DFT results

According to r²SCAN+U, rhombohedral C2MgO6V in R-3 has an elastic constant C11 of 267 GPa, an elastic constant C12 of 83.9 GPa, an elastic constant C13 of 72.9 GPa, an elastic constant C33 of 146 GPa, an elastic constant C44 of 64.6 GPa and an elastic constant C14 of 27.0 GPa. According to r²SCAN+U+rVV10, monoclinic Br6Sn2V in P21/c has a Curie temperature (Tc) of 1.3 K, a T_MFA of 1.8 K, a Weiss constant θ of 1.8 K, an energy width of the spin-wave spectrum of 0.48 meV, a spin-wave stiffness constant D of 2.3 meV Å² and a micromagnetic exchange constant of 0.01 pJ/m. According to r2SCAN meta-GGA, tetragonal HfRh6V in P4/mmm has a V quadrupolar coupling magnitude of 0.564 MHz and a highest V NQR frequency of 0.121 MHz. According to r2SCAN meta-GGA, hexagonal trivanadium tetrasulfide in P63/m has a shear modulus of elasticity of 47.2 GPa, a modulus of elasticity of 111 GPa, a Poisson coefficient of 0.18, a crystallographic density D_x of 3.62 g/cm3, a bulk modulus −V(∂P/∂V) of 57.4 GPa and a universal elastic anisotropy index of 0.23. At the HSE06 + spin-orbit coupling level, the GaN/InxGa1−xN (x = 0.25) heterojunction on Mg0.1875Zn0.8125O(0001) (remark: this method failed a lab check: barrier for holes) shows a ΔE_v (GaN relative to In0.25Ga0.75N) of -0.174 eV. At the evGW@r²SCAN level, substitutional Sn on the Ge site (site 2 of 2) in tetragonal Ge2Si5 in I-4m2 (12.5% Sn) shows a calculated largest energy gap near the Fermi level of 0.773 eV and a calculated gap between the highest occupied and lowest unoccupied levels of 0.773 eV. At the r2SCAN meta-GGA level, the (011) surface of monoclinic ordered TiGe0.5Si0.5 in P21/m shows a surface energy per unit area of 1.60 J/m2. According to r2SCAN meta-GGA, monoclinic Bi4Pt2Rh in C2/m has an ω_p of 4.73 eV, a root-mean-square Fermi velocity of 6.90 ×10⁵ m/s, a ρλ of 16.0 ×10⁻¹⁶ Ω m², a minimum plasma frequency of 3.75 eV, a ħω_p (max) of 5.55 eV and a ρλ product along the best axis of 11.7 ×10⁻¹⁶ Ω m².